r2SCAN predicts that Ce3 Na1 S6 (Cmc2_1, #36) has a magnetic moment per formula unit of 0.00 μB.

r2SCAN predicts that rock-salt RbF (Fm-3m) has a magnetic moment per formula unit of 0.00 μB.